Simulation summary

With DFT (PBEsol), we obtain for Ba1 Cu2 Ge1 S3 Se1 (P1, No. 1) a conventional cell volume of 177.6 Å³, a number of formula units Z of 1 and a volume per atom of 22.20 Å³.

With r2SCAN meta-GGA, we obtain for HfNi5Sb (P4/mmm) a volume of the unit cell of 98.14 Å³, a number of formula units Z of 1 and a volume per atom of 14.02 Å³.

With PET-OMat-S (machine-learned potential), we obtain for K2Sr2AsP (P-4m2) a unit cell volume of 213.2 Å³ and a number of formula units Z of 1.

With CHGNet 0.3.0 (machine-learned potential), we obtain for Fe3Si (triiron silicide) (Pm-3m, No. 221) a conventional cell volume of 43.68 Å³ and a number of atoms in the cell of 4.

Calculations on Mn1 O5 Sr4 (P2_1/m, No. 11) with r2SCAN+U yield a cell volume (Z = 2) of 317.8 Å³ and a volume per atom of 15.89 Å³.

With r2SCAN meta-GGA, we obtain for Ca1 Ge1 Rh3 Si1 (P-6m2, No. 187) a unit-cell volume of 99.48 Å³ and a number of atoms in the cell of 6.

Calculations on Cs2 Hg3 I8 (Cm, No. 8) with B3LYP (remark: it relaxed far from the starting structure) yield a unit-cell volume (Z = 2) of 1534 Å³.

Calculations on Fe5 O9 Zn1 (P-1, No. 2) with r2SCAN+U yield a conventional cell volume (30 atoms) of 303.9 Å³.